First-principles data

- amorphous Si0.3636N0.1818O0.4545, B_Si: DFT-HSE06 (remark: this method missed its lab check in oxides; a learned potential made the glass; HSE06 spreads holes too much in silica; only 2 of 6 sites gave a value) standard deviation of the vertical 0 → -1 trap level above the valence band edge, taken over sites 0.18 eV
- amorphous Zr0.1818Al0.1818O0.6364, Pt_Al: DFT-HSE06 (remark: this method missed its lab check; a learned potential made the glass) standard deviation of the vertical +1 → 0 trap level above the valence band edge, taken over sites 0.99 eV, standard deviation of the vertical 0 → +1 trap level above the valence band edge, taken over sites 0.57 eV, standard deviation of the vertical 0 → -1 trap level above the valence band edge, taken over sites 0.61 eV, standard deviation of the vertical -1 → 0 trap level above the valence band edge, taken over sites 0.30 eV, standard deviation of the vertical -2 → -1 trap level above the valence band edge, taken over sites 0.64 eV, standard deviation of the vertical -2 → -3 trap level above the valence band edge, taken over sites 0.59 eV
- amorphous Si0.4N0.4O0.2, Nb_Si: DFT-HSE06 (remark: this method missed its lab check in oxides; a learned potential made the glass) standard deviation of the vertical +1 → 0 trap level above the valence band edge, taken over sites 0.37 eV, standard deviation of the vertical 0 → +1 trap level above the valence band edge, taken over sites 0.47 eV, standard deviation of the vertical 0 → -1 trap level above the valence band edge, taken over sites 0.51 eV, standard deviation of the vertical -1 → 0 trap level above the valence band edge, taken over sites 1.07 eV
- amorphous Hf0.1667Si0.1667O0.6667, C_Si: DFT-HSE06 (remark: this method missed its lab check; a learned potential made the glass; only 3 of 6 sites gave a value) standard deviation of the vertical -1 → 0 trap level above the valence band edge, taken over sites 1.83 eV
- amorphous Zr0.3333O0.6667, V_O: DFT-HSE06 (remark: this method missed its lab check; a learned potential made the glass) standard deviation of the vertical +1 → +2 trap level above the valence band edge, taken over sites 0.23 eV, standard deviation of the vertical 0 → +1 trap level above the valence band edge, taken over sites 0.40 eV, standard deviation of the vertical -1 → 0 trap level above the valence band edge, taken over sites 0.22 eV
- amorphous Al0.25Hf0.125O0.625, Si_Al: DFT-HSE06 (remark: this method missed its lab check; a learned potential made the glass) standard deviation of the vertical -1 → 0 trap level above the valence band edge, taken over sites 0.30 eV
- amorphous Al0.5N0.5, Au_Al: DFT-HSE06 (remark: this method missed its lab check in oxides; a learned potential made the glass) standard deviation of the vertical +1 → 0 trap level above the valence band edge, taken over sites 0.32 eV, standard deviation of the vertical 0 → -1 trap level above the valence band edge, taken over sites 0.58 eV, standard deviation of the vertical -1 → 0 trap level above the valence band edge, taken over sites 0.32 eV, standard deviation of the vertical -1 → -2 trap level above the valence band edge, taken over sites 0.43 eV, standard deviation of the vertical -2 → -1 trap level above the valence band edge, taken over sites 0.23 eV
- amorphous La2Si2O7, electrons trapped by the film itself: DFT-HSE06 (remark: this method missed its lab check; a learned potential made the glass) standard deviation of the vertical -1 → 0 trap level above the valence band edge, taken over sites 0.29 eV, standard deviation of the vertical -2 → -1 trap level above the valence band edge, taken over sites 1.29 eV
- amorphous Ta2O5, Ce on Ta's site: DFT-HSE06 (remark: this method missed its lab check; a learned potential made the glass) standard deviation of the vertical 0 → -1 trap level above the valence band edge, taken over sites 0.52 eV, standard deviation of the vertical -1 → -2 trap level above the valence band edge, taken over sites 0.33 eV, standard deviation of the vertical -2 → -1 trap level above the valence band edge, taken over sites 0.30 eV
- amorphous Sr0.2Ti0.2O0.6, H_O: DFT-HSE06 (remark: this method missed its lab check; a learned potential made the glass; only 2 of 6 sites gave a value) standard deviation of the vertical +1 → 0 trap level above the valence band edge, taken over sites 0.02 eV
- amorphous La2O3, interstitial Cl: DFT-HSE06 (remark: this method missed its lab check; a learned potential made the glass) standard deviation of the vertical 0 → -1 trap level above the valence band edge, taken over sites 0.29 eV
- amorphous InGaZnO4, As on Ga's site: DFT-HSE06 (remark: this method missed its lab check; a learned potential made the glass; only 2 of 6 sites gave a value) standard deviation of the vertical +1 → 0 trap level above the valence band edge, taken over sites 0.20 eV
- amorphous Ga0.4O0.6, I_O: DFT-HSE06 (remark: this method missed its lab check; a learned potential made the glass; only 2 of 6 sites gave a value) standard deviation of the vertical 0 → +1 trap level above the valence band edge, taken over sites 0.09 eV
- amorphous Al2O3, C on O's site: DFT-HSE06 (remark: this method missed its lab check; a learned potential made the glass; only 3 of 6 sites gave a value) standard deviation of the vertical 0 → -1 trap level above the valence band edge, taken over sites 0.21 eV